BaSeO4 in P2_1/c, T = 300 K
functional: r2SCAN
frequency below which heat is carried (50%): 40 cm-1
frequency below which heat is carried (90%): 367 cm-1

Ca2RuO4 in Pbca, T = 600 K
functional: r2SCAN
frequency below which heat is carried (50%): 75 cm-1
frequency below which heat is carried (90%): 232 cm-1

BiIn2SbTe4 in P2/m, at 300 K
functional: r2SCAN+rVV10
frequency below which heat is carried (50%): 35 cm-1
frequency below which heat is carried (90%): 77 cm-1

Sr2FePtO6 in P21/c, at 600 K
functional: r2SCAN+U
frequency below which heat is carried (50%): 60 cm-1
frequency below which heat is carried (90%): 216 cm-1

Rb2Pd3S4 in Fddd, T = 300 K
functional: r2SCAN
frequency below which heat is carried (50%): 88 cm-1
frequency below which heat is carried (90%): 159 cm-1

CuNiAuO4 in Imma, T = 600 K
functional: r2SCAN+U
frequency below which heat is carried (50%): 53 cm-1
frequency below which heat is carried (90%): 155 cm-1

AgAlSiTe4 in I-4, T = 300 K
functional: r2SCAN+rVV10
frequency below which heat is carried (50%): 27 cm-1
frequency below which heat is carried (90%): 62 cm-1

BaAu2SiSe3S in P1, T = 300 K
functional: r2SCAN+rVV10
frequency below which heat is carried (50%): 26 cm-1
frequency below which heat is carried (90%): 66 cm-1

GaPSe4 in I-4, T = 300 K
functional: r2SCAN+rVV10
frequency below which heat is carried (50%): 38 cm-1
frequency below which heat is carried (90%): 85 cm-1

MnP-type NiSi in Pnma, T = 600 K
functional: r2SCAN
frequency below which heat is carried (50%): 98 cm-1
frequency below which heat is carried (90%): 192 cm-1

Y3RhO6 in R-3, T = 600 K
functional: r2SCAN
frequency below which heat is carried (50%): 64 cm-1
frequency below which heat is carried (90%): 177 cm-1

BaB12H12 in P31c, T = 600 K
functional: r2SCAN
frequency below which heat is carried (50%): 43 cm-1
frequency below which heat is carried (90%): 74 cm-1

GaMoO3 in C2/c, T = 600 K
functional: r2SCAN+U
frequency below which heat is carried (50%): 59 cm-1
frequency below which heat is carried (90%): 173 cm-1

BaNiO2 in Cmcm, T = 300 K
functional: r2SCAN+U
frequency below which heat is carried (50%): 188 cm-1
frequency below which heat is carried (90%): 390 cm-1

BiMgO2F in P4mm, T = 600 K
functional: r2SCAN+rVV10
frequency below which heat is carried (50%): 45 cm-1
frequency below which heat is carried (90%): 367 cm-1

La3Si2O8F in C2/c, at 300 K
functional: r2SCAN
frequency below which heat is carried (50%): 49 cm-1
frequency below which heat is carried (90%): 277 cm-1